orthorhombic Al8Au5La2Si2 (space group Cmmm, orthorhombic) by r²SCAN -> lanthanum 5d occupation number per atom 2.3, occupied La 5d band center relative to the Fermi level -2.42 eV, lanthanum 4f occupation number per atom 0.2, occupied La 4f band center relative to the Fermi level -1.93 eV, gold 5d occupation number per atom 9.5, occupied Au 5d band center relative to the Fermi level -6.01 eV
1T-SnSeS, V_Sn, defect formation energy minimized over growth conditions by r2SCAN+rVV10 with HSE06 band edges -> defect formation energy at the valence band maximum (q = +4) 0.21 eV, defect formation energy at the valence band maximum (q = +3) 0.79 eV, defect formation energy at the valence band maximum (q = +2) 0.43 eV, defect formation energy at the valence band maximum (q = +1) 0.91 eV, defect formation energy at the valence band maximum (q = 0) 1.59 eV, defect formation energy at the valence band maximum (q = -1) 3.87 eV
Ag2MgSnTe4 (space group I-42m), (001) surface by r2SCAN+rVV10 (remark: may be polar) -> surface energy 0.78 J m⁻²
trigonal Ba3Te2Se (space group P-3m1, trigonal), hole carriers by r2SCAN+SOC -> Seebeck coefficient (1e+18 cm⁻³ doping, 900 K) 653 μV K⁻¹, Seebeck coefficient (1e+19 cm⁻³ doping, 900 K) 456 μV K⁻¹, Seebeck coefficient (1e+20 cm⁻³ doping, 900 K) 267 μV K⁻¹, Seebeck coefficient (1e+21 cm⁻³ doping, 900 K) 120 μV K⁻¹
monoclinic VF4 (space group C2/c, monoclinic) by r2SCAN+U+rVV10 -> DOS effective mass m_d* of the conduction band 15 m_0, effective density of states at the conduction band edge at 300 K 1.4e+21 cm⁻³, separation between the lowest conduction band and the next one of the same spin 0.00 eV, absolute energy difference between the majority- and minority-spin conduction band edges 0.77 eV, effective mass (holes) 7.9 m_0, m_h* (DOS) 7.4 m_0
Pd2PtSb (space group P4/mmm) by r²SCAN -> imaginary part of the interband dielectric function at 0.5 eV 23, imaginary part of the interband dielectric function at 0.75 eV 16, imaginary part of the interband dielectric function at 1 eV 17, imaginary part of the interband dielectric function at 1.25 eV 12, imaginary part of the interband dielectric function at 1.5 eV 14, imaginary part of the interband dielectric function at 2 eV 39
trigonal V6Ca10O25 (space group P-3, trigonal) by r²SCAN -> mean Bader charge on calcium atoms 1.63 e, mean Bader charge on vanadium atoms 2.23 e, mean Bader charge on oxygen atoms -1.19 e
Ba2CaH6 (space group Fm-3m) by GGA-PBEsol -> frequency of the lowest Γ-point optical mode (negative values denote imaginary frequencies) -200.8 cm^-1, ⟨ε_∞⟩ 5.054, orientationally averaged refractive index in the long-wavelength limit 2.248, refractive index difference n_e − n_o 0.000